DFT results

According to r2SCAN+rVV10, Hg$_{5}$Re$_{2}$O$_{10}$ (space group P2$_{1}$/c, no. 14) has an electrons per atom (filled shells, Hg 5d) of 9.9, a band centre from the valence band top (filled shells, Hg 5d) of -5.02 eV, an electrons per atom (filled shells, Re 5d) of 3.9, a band centre from the valence band top (filled shells, Re 5d) of -5.46 eV, an electrons per atom (filled shells, O 2p) of 4.8 and a band centre from the valence band top (filled shells, O 2p) of -3.16 eV. According to PBEsol, AuCu2VSe4 (space group P-42m) has a mean electron mass of 1.35 electron masses. According to r2SCAN+rVV10, BiO(NO$_{3}$) (space group Aem2, no. 39) has a net moment of 0.00 μB per atom. According to r2SCAN, RbScS$_{2}$ (space group R$\bar{3}$m, no. 166) has an isochoric specific heat at 298 K of 0.476 J/(g K). At the r2SCAN level, La2FeZnN (space group P4/mmm) shows a states at the Fermi level of 0.36 per eV per atom. At the r2SCAN level, Ca$_{3}$Zn$_{11}$ (space group Immm, no. 71) (remark: metallic, and in good metals electrons carry most of the heat) shows a bulk over shear modulus of 1.98, a longitudinal sound speed of 4.36 km/s, a transverse sound speed of 2.40 km/s, a mean sound speed of 2.67 km/s, a Debye temperature of 303 K and a minimum lattice thermal conductivity of 0.74 W/(m K). At the PET-MAD-S 1.6 (machine-learned potential) level, SrMg2PAs (space group P3m1) (remark: without LO-TO splitting) shows a top optical phonon of 294 cm⁻¹. At the r2SCAN+rVV10 shifted to the HSE06 gap level, Fr$_{2}$SiS$_{4}$ (space group C2/m, no. 12) shows a refractive index at 589 nm (along b) of 1.95, a refractive index at 589 nm (at 11° from c) of 1.99 and a refractive index at 589 nm (at 22° from a) of 2.22.